Simulation summary

Within r2SCAN, orthorhombic silver gold oxide AgAu2O4 (Cmmm) is found to have a maximum magnetic moment on an individual atom of 0.36 μB, a saturation magnetization of 0.00 T and an energetic preference for ferromagnetism over the lowest-lying alternative ordering of -16 meV per magnetic atom.
Within r2SCAN, rhombohedral intermetallic Ca2IrAl3 (R-3m) is found to have a N(EF) of 0.45 per eV per atom.
tetragonal platinum cadmium arsenide Pt5CdAs (P4/mmm) was studied in r2SCAN, where its real permittivity ε′ at 633 nm equals -8.2 and its ε2 at 633 nm equals 34.
Mg replacing Sc (Mg_Sc) in monoclinic ordered Sc0.125Ga0.875N (Cm) was studied in HSE06 (remark: further charges may be stable), where its 0–0 transition energy for electron capture starting from charge state 0 equals 2.89 eV, its structural relaxation energy after a defect of charge 0 captures an electron equals 0.52 eV, its average vibrational quantum for electron capture by a centre of charge 0 equals 61 meV, its Huang–Rhys factor (lower bound) for electron capture in the 0 charge state equals 8.5, its classical electron capture barrier ΔEb (initial charge 0) equals 2.72 eV and its PL peak position for radiative electron capture by the 0 charge state equals 2.37 eV.
R-3m RbSmO2(0001) grown on Pnma CaSc2O4(100) was studied in r²SCAN+rVV10, where its W_sep equals 1.03 J/m2, its shortest interatomic distance across the interface equals 2.29 angstrom and its interfacial dipole energy equals -2.59 eV.
tetragonal Ge3ZrO8 (P-42m) was studied in GW (G0W0@HSE06), where its calculated band-gap energy equals 4.2 eV.
monoclinic lanthanum telluride LaTe2 (C2/m) was studied in WC, where its calculated band-gap energy equals 0.5 eV.
antifluorite Be2B (Fm-3m) was studied in LAK, where its formation enthalpy equals 0.1 eV atom⁻¹. In the lab, it shows a formation enthalpy of -16.7 kcal/mol (298 K).
Within r²SCAN with HSE06 band edges, Ca on La's site in La2MgGeO6 (R-3) is found to have a number of unpaired electrons (q = +1) of 0.00, a number of unpaired electrons (q = 0) of 1 and a number of unpaired electrons (q = -1) of 0.00.
Within r2SCAN, CaNi4Sb2 (P42/mnm) is found to have a cell parameter a of 7.625 angstrom, a unit-cell edge length c of 3.923 angstrom, a density of 7.549 g/cc, a mean nearest-neighbour distance of 2.583 angstrom and a separation of the closest pair of atoms of 2.500 angstrom.
Within r2SCAN, tetragonal intermetallic Pt2AuZn5 (I4/mmm) is found to have a σ_abs/V for a small spherical nanoparticle in water at λ = 400–700 nm of 26 μm²/μm³ and a σ_abs/V for a small spherical nanoparticle in water at λ = 700–1350 nm of 2.2 μm²/μm³.
tetragonal intermetallic VFeAu (P4/nmm) was studied in PBEsol, where its formation enthalpy equals -0.1 eV atom⁻¹.
trigonal barium indium tin hydride BaInSnH (P3m1) was studied in SCAN, where its calculated band-gap energy equals 0.3 eV.
Within r2SCAN, orthorhombic Ba3SiS (Imma) is found to have a conduction-band effective mass of 0.49 mₑ.
tetragonal K2SCl4 (I4/mmm) was studied in vdW-DF2, where its incompressibility equals 16 GPa.
Within r²SCAN+rVV10, rhombohedral C9H12F9OP (R3c) is found to have an average Bader volume of C of 7.3 Å³, an average Bader volume of H of 6.1 Å³, an average Bader volume of P of 4.9 Å³, an average Bader volume of O of 19.0 Å³ and an average Bader volume of F of 15.2 Å³.